## monoclinic Ba$_3$Zn$_2$As$_4$ (C2/m, No. 12), using the Ba$_3$Zn$_2$P$_4$ cell parameters
DFT-r2SCAN results
lowest zone-center optical phonon frequency (negative if imaginary): 62.79 1/cm

## TiPdPb (F-43m)
MACE-MPA-0 (machine-learned potential) results
lowest zone-center optical phonon frequency (negative if imaginary): 121.2 1/cm

## Sn3Ge2Si (I-4m2)
DFT-PBEsol results
lowest zone-center optical phonon frequency (negative if imaginary): 50.35 1/cm

## orthorhombic MoCuNi$_2$ (Pmm2, No. 25)
DFT-PBEsol results
lowest zone-center optical phonon frequency (negative if imaginary): 95.89 1/cm
total EPC strength λ: 0.665
mean free path of electrons at 300 K: 2.958 nm

## AgCu2AsSe4 (Pmn21)
MACE-MPA-0 (machine-learned potential) results
lowest zone-center optical phonon frequency (negative if imaginary): 32.62 1/cm

## ZnHgTe2 (P3m1), +1.5% biaxial strain in the (11-20) plane
Stillinger-Weber (force field) results
lowest zone-center optical phonon frequency (negative if imaginary): 29.11 1/cm

## orthorhombic Y$_2$ScRh$_3$Ni$_3$In$_3$ (Imm2, No. 44)
DFT-PBEsol results
lowest zone-center optical phonon frequency (negative if imaginary): 56.33 1/cm

## rhombohedral SrCoNi$_3$O$_8$ (R$\bar{3}$m, No. 166)
DFT-r2SCAN results
lowest zone-center optical phonon frequency (negative if imaginary): -460.5 1/cm

## Ta8MnMo (P-1)
MACE-MPA-0 (machine-learned potential) results
lowest zone-center optical phonon frequency (negative if imaginary): 98.14 1/cm

## tetragonal BaCu$_2$P$_2$ (P4/nmm, No. 129)
DFT-PBEsol results
lowest zone-center optical phonon frequency (negative if imaginary): 77.46 1/cm

## AgBO2 (C2/c)
rVV10 results
lowest zone-center optical phonon frequency (negative if imaginary): 92.73 1/cm

## monoclinic Al$_5$N$_2$PSbAs (Cm, No. 8)
DFT-r2SCAN results
remark: doubtful: it relaxed to a cell whose proportions differ from the given one's by over 8%
lowest zone-center optical phonon frequency (negative if imaginary): 74.85 1/cm

## rhombohedral LaAgIn$_2$ (R3m, No. 160)
DFT-HSE06 results
lowest zone-center optical phonon frequency (negative if imaginary): 80.26 1/cm

## TiAg (Pmma), +1.2% biaxial strain in the (010) plane
DFT-r2SCAN results
lowest zone-center optical phonon frequency (negative if imaginary): 85.48 1/cm

## LiCa2AgBr6 (R3), +4.5% uniaxial strain along [1-100], other dimensions held
PET-OMat-S (machine-learned potential) results
lowest zone-center optical phonon frequency (negative if imaginary): 24.33 1/cm

## rhombohedral Hf$_2$V$_3$Co (R$\bar{3}$m, No. 166), uniaxial [11$\bar{2}$0] strain of +1%
DFT-HSE06 results
lowest zone-center optical phonon frequency (negative if imaginary): 31.47 1/cm